NpAl3 in Pm-3m, no. 221 by DFT-r2SCAN => interband contribution to ε_2 at 3 eV 17, interband contribution to ε_2 at 5 eV 9.8
Cu3Ag in Cmcm by DFT-r2SCAN => interband contribution to ε_2 at 3 eV 6.1, interband contribution to ε_2 at 5 eV 5.1